{"formula": "chalcopyrite silver aluminium selenide", "case": "native Se interstitial (Se_i), at the defect's most favorable μ limit", "xc": "r²SCAN with HSE06 band edges", "remark": "further charges may be stable", "energy of defect formation with the Fermi level at the gap centre [eV]": 1.76}